Compound, Symmetry, Theory, Remark, Result
SrLaCuN2, #99, r2SCAN meta-GGA, -, magnetic moment 0.00 μB per formula unit
Tm2Fe17C3, #166, r2SCAN meta-GGA, 4f moments left out, magnetic moment 41.8 μB/formula unit
TiFe4Si3, #229, r2SCAN meta-GGA, -, total magnetic moment 0.00 μB per formula unit
Ho2Fe3Al, R-3m, r2SCAN meta-GGA, 4f moments left out, total magnetic moment 0.00 μB/formula unit
CaVF6, #2, r2SCAN+U, -, net moment per formula unit 1.00 μB
CoPt3Ni3, #8, r2SCAN meta-GGA, another spin order may be lower, magnetic moment 5.11 μB per formula unit
Na7(HPO4)2(PO4), #7, r2SCAN meta-GGA, -, magnetic moment 0.00 μB/formula unit
K2NaAlP2, #72, r2SCAN meta-GGA, -, total magnetic moment 0.00 μB/formula unit
TlHf2Se4, #63, r2SCAN+rVV10, -, net moment per formula unit 0.00 μB
MnPbSeTe, #31, DFT-LDA, not the ground state, net magnetic moment 4.66 μB per formula unit
Cs2GaF5, Pnma, r2SCAN+rVV10, -, magnetic moment 0.00 μB/formula unit
ThCu4Hg, #216, r2SCAN meta-GGA, -, total spin moment per formula unit 0.00 μB